First-principles data

Calculations on monoclinic sodium nickel manganese fluoride Na2NiMnF6 (space group P21/c) with GGA-PBE yield a maximum local magnetic moment of 4.05 μB and a magnetic polarization J of 0.28 T.